Simulation summary

CaYCuTe3 (space group P21/m, #11) by r²SCAN+rVV10 shifted to the HSE06 gap -> calculated onset above band gap 0.92 eV, onset of direct absorption at 10 per μm 2.68 eV, direct absorption at 589 nm 1.4 per μm, efficiency of an ideal solar cell 0.5 μm thick by direct absorption 14.4 %
ZnInAlSe4 (space group I-4) by r²SCAN+rVV10 shifted to the HSE06 gap -> calculated onset above band gap 0.04 eV, onset of direct absorption at 10 per μm 3.38 eV, direct absorption at 589 nm 0.00 per μm, efficiency of an ideal solar cell 0.5 μm thick by direct absorption 11.9 %
CdAsP (space group I212121, #24) by r²SCAN shifted to the HSE06 gap -> calculated onset above band gap 0.87 eV, onset of direct absorption at 10 per μm 2.40 eV, direct absorption at 589 nm 2.7 per μm, efficiency of an ideal solar cell 0.5 μm thick by direct absorption 12.7 %
Ba3Sn2P4 (space group C2/c, #15) by r²SCAN+rVV10 shifted to the HSE06 gap -> calculated onset above band gap 0.02 eV, onset of direct absorption at 10 per μm 1.60 eV, direct absorption at 589 nm 23 per μm, efficiency of an ideal solar cell 0.5 μm thick by direct absorption 11.4 %
MgAs2 (space group I4122) by r²SCAN shifted to the HSE06 gap -> calculated onset above band gap 0.29 eV, onset of direct absorption at 10 per μm 2.53 eV, direct absorption at 589 nm 1.6 per μm, efficiency of an ideal solar cell 0.5 μm thick by direct absorption 24.0 %
IrPSe (space group Pbca) by r²SCAN shifted to the HSE06 gap -> calculated onset above band gap 0.26 eV, onset of direct absorption at 10 per μm 2.82 eV, direct absorption at 589 nm 0.00 per μm, efficiency of an ideal solar cell 0.5 μm thick by direct absorption 10.2 %
Tl3PdF6 (space group I4/m) by r²SCAN shifted to the HSE06 gap -> calculated onset above band gap 0.13 eV, onset of direct absorption at 10 per μm 2.71 eV, direct absorption at 589 nm 0.91 per μm, efficiency of an ideal solar cell 0.5 μm thick by direct absorption 18.5 %
Na6IrO6 (space group R-3) by r²SCAN shifted to the HSE06 gap -> calculated onset above band gap 0.05 eV, onset of direct absorption at 10 per μm 2.51 eV, direct absorption at 589 nm 0.00 per μm, efficiency of an ideal solar cell 0.5 μm thick by direct absorption 11.4 %